Computed values

[r2SCAN] V₄C₃ (Cmmm): stiffness matrix element C44 = 149 GPa, stiffness matrix element C55 = 207 GPa, stiffness matrix element C66 = 139 GPa
[r2SCAN] GaRhFeTa (F4̄3m): stiffness matrix element C11 = 275 GPa, stiffness matrix element C12 = 177 GPa, stiffness matrix element C44 = 112 GPa
[r2SCAN+rVV10] MgLaGeBr (R3̄m): stiffness matrix element C11 = 90.5 GPa, stiffness matrix element C12 = 22.4 GPa, stiffness matrix element C13 = 16.4 GPa, stiffness matrix element C33 = 32.5 GPa, stiffness matrix element C44 = 15.1 GPa, stiffness matrix element C14 = 0.6 GPa
[r2SCAN+rVV10] HgSrBaSb₂ (Cmc2₁): stiffness matrix element C44 = 14.0 GPa, stiffness matrix element C55 = 24.6 GPa, stiffness matrix element C66 = 34.9 GPa
[r2SCAN] cubic strontium hafnium oxide: stiffness matrix element C11 = 368 GPa, stiffness matrix element C12 = 78.2 GPa, stiffness matrix element C44 = 87.1 GPa
[r2SCAN] Rb₃NpO₄(OH)₂·3H₂O (C2/c): stiffness matrix element C11 = 46.7 GPa, stiffness matrix element C12 = 22.2 GPa, stiffness matrix element C13 = 19.5 GPa, stiffness matrix element C22 = 45.1 GPa, stiffness matrix element C23 = 16.8 GPa, stiffness matrix element C33 = 53.1 GPa
[r2SCAN] Ni₅Ti₃P₄ (Pm): stiffness matrix element C44 = 95.3 GPa, stiffness matrix element C55 = 78.0 GPa, stiffness matrix element C66 = 103 GPa, stiffness matrix element C15 = -5.7 GPa, stiffness matrix element C25 = -2.2 GPa, stiffness matrix element C35 = -17.6 GPa
[r2SCAN] CoLa₂Ge₂ (C2/m): stiffness matrix element C46 = -4.9 GPa
[r2SCAN] Ga₃Y₃Si₂ (Cmcm): stiffness matrix element C44 = 45.2 GPa, stiffness matrix element C55 = 66.3 GPa, stiffness matrix element C66 = 55.0 GPa
[r2SCAN] WPaLi₂O₆ (P1̄): stiffness matrix element C44 = 69.4 GPa, stiffness matrix element C55 = 70.4 GPa, stiffness matrix element C66 = 75.2 GPa, stiffness matrix element C14 = -19.1 GPa, stiffness matrix element C15 = -16.6 GPa, stiffness matrix element C16 = 3.8 GPa
[r2SCAN+rVV10] C₁₂H₈O₂ (P2₁/c): stiffness matrix element C46 = 1.9 GPa
[r2SCAN] LiLa2OsO6 (P21/c): stiffness matrix element C46 = 4.8 GPa
[r2SCAN] Zn₂Sr₂Si (C2/m): stiffness matrix element C11 = 66.2 GPa, stiffness matrix element C12 = 22.3 GPa, stiffness matrix element C13 = 24.3 GPa, stiffness matrix element C22 = 85.0 GPa, stiffness matrix element C23 = 21.1 GPa, stiffness matrix element C33 = 75.2 GPa
[r2SCAN+U] MoVSrO₆ (P1): stiffness matrix element C11 = 203 GPa, stiffness matrix element C12 = 99.9 GPa, stiffness matrix element C13 = 56.9 GPa, stiffness matrix element C22 = 196 GPa, stiffness matrix element C23 = 57.0 GPa, stiffness matrix element C33 = 104 GPa
[r2SCAN+rVV10] C8H7CoN3OS2 (P-1): stiffness matrix element C24 = -0.7 GPa, stiffness matrix element C25 = 0.1 GPa, stiffness matrix element C26 = 5.0 GPa, stiffness matrix element C34 = -2.3 GPa, stiffness matrix element C35 = 5.0 GPa, stiffness matrix element C36 = -1.9 GPa
[r2SCAN] FeLu₂C₄ (Ibam): stiffness matrix element C11 = 364 GPa, stiffness matrix element C12 = 149 GPa, stiffness matrix element C13 = 53.7 GPa, stiffness matrix element C22 = 214 GPa, stiffness matrix element C23 = 72.4 GPa, stiffness matrix element C33 = 380 GPa
[r2SCAN+U] VCr₂GaO₆ (R3): stiffness matrix element C11 = 376 GPa, stiffness matrix element C12 = 170 GPa, stiffness matrix element C13 = 163 GPa, stiffness matrix element C33 = 351 GPa, stiffness matrix element C44 = 107 GPa, stiffness matrix element C14 = -7.6 GPa
[r2SCAN] Al₃Ir₂Fe (P4/mmm): stiffness matrix element C11 = 427 GPa, stiffness matrix element C12 = 135 GPa, stiffness matrix element C13 = 142 GPa, stiffness matrix element C33 = 415 GPa, stiffness matrix element C44 = 148 GPa, stiffness matrix element C66 = 150 GPa
[r2SCAN] Ga₂CoLa (Cmmm): stiffness matrix element C44 = 39.7 GPa, stiffness matrix element C55 = 35.6 GPa, stiffness matrix element C66 = 47.4 GPa
[r2SCAN] Al₅Rh₆Hf (Cmmm): stiffness matrix element C11 = 325 GPa, stiffness matrix element C12 = 122 GPa, stiffness matrix element C13 = 190 GPa, stiffness matrix element C22 = 326 GPa, stiffness matrix element C23 = 188 GPa, stiffness matrix element C33 = 230 GPa
[r2SCAN+rVV10] Ba4GeBr3 (P2/c): stiffness matrix element C11 = 42.4 GPa, stiffness matrix element C12 = 13.2 GPa, stiffness matrix element C13 = 21.4 GPa, stiffness matrix element C22 = 44.6 GPa, stiffness matrix element C23 = 20.5 GPa, stiffness matrix element C33 = 39.8 GPa
[r2SCAN] AuIr₂Mg₃Y₃ (P6̄2m): stiffness matrix element C11 = 132 GPa, stiffness matrix element C12 = 66.8 GPa, stiffness matrix element C13 = 75.1 GPa, stiffness matrix element C33 = 128 GPa, stiffness matrix element C44 = 38.7 GPa
[r2SCAN] PtErAs (P6₃/mmc): stiffness matrix element C11 = 236 GPa, stiffness matrix element C12 = 156 GPa, stiffness matrix element C13 = 69.0 GPa, stiffness matrix element C33 = 152 GPa, stiffness matrix element C44 = 49.7 GPa
[r2SCAN] AlScCaSiO₆ (C2): stiffness matrix element C44 = 76.0 GPa, stiffness matrix element C55 = 47.8 GPa, stiffness matrix element C66 = 80.8 GPa, stiffness matrix element C15 = 20.0 GPa, stiffness matrix element C25 = 16.6 GPa, stiffness matrix element C35 = 31.6 GPa
[r2SCAN] Rh₄MgLa₂As₃ (P4̄m2): stiffness matrix element C11 = 195 GPa, stiffness matrix element C12 = 84.1 GPa, stiffness matrix element C13 = 120 GPa, stiffness matrix element C33 = 142 GPa, stiffness matrix element C44 = 56.7 GPa, stiffness matrix element C66 = 61.7 GPa
[r2SCAN] ZnMg₂Y (F4̄3m): stiffness matrix element C11 = 79.0 GPa, stiffness matrix element C12 = 38.1 GPa, stiffness matrix element C44 = 45.4 GPa
[r2SCAN] Co₃TiB₂ (P6/mmm): stiffness matrix element C11 = 439 GPa, stiffness matrix element C12 = 112 GPa, stiffness matrix element C13 = 212 GPa, stiffness matrix element C33 = 405 GPa, stiffness matrix element C44 = 186 GPa
[r2SCAN+U] FeTeO₃F (P2₁/c): stiffness matrix element C44 = 45.1 GPa, stiffness matrix element C55 = 47.9 GPa, stiffness matrix element C66 = 31.7 GPa, stiffness matrix element C15 = -2.2 GPa, stiffness matrix element C25 = 6.3 GPa, stiffness matrix element C35 = -2.0 GPa
[r2SCAN] CaGe₂NbO₇ (C2): stiffness matrix element C46 = 28.3 GPa
[r2SCAN] Ti₂ZrPb₃O₉ (Cm): stiffness matrix element C46 = -6.8 GPa
[r2SCAN] InMg₂AgS₄ (Cm): stiffness matrix element C11 = 78.7 GPa, stiffness matrix element C12 = 41.7 GPa, stiffness matrix element C13 = 41.6 GPa, stiffness matrix element C22 = 84.7 GPa, stiffness matrix element C23 = 45.8 GPa, stiffness matrix element C33 = 77.6 GPa
[r2SCAN+rVV10] BaGeSe3 (C2/m): stiffness matrix element C46 = 5.0 GPa